compound; space group; system; functional; surface energy [J/m2]
(211)-oriented Co3Ni12Ga surface; Im-3m, cubic; -; r2SCAN meta-GGA; 2.40
A15 Zr3Sn; Pm-3n; (100) surface; r2SCAN meta-GGA; 1.56